Computed values

LaMg₂Au₂Sn₂ (R3̄m) by DFT-r2SCAN -> resistivity times mean free path along worst axis 22.7 ×10⁻¹⁶ Ω m²